Simulation summary

CuBaAs (P6_3/mmc) | r²SCAN+rVV10 | V_zz(Ba) -7.12 ×10²¹ V/m² | electric field gradient asymmetry η at the barium nucleus 0.00 | absolute value of eQV_zz/h at the barium nucleus 40.6 MHz | highest Ba NQR frequency 20.3 MHz | V_zz(Cu) 11.3 ×10²¹ V/m² | electric field gradient asymmetry η at the copper nucleus 0.00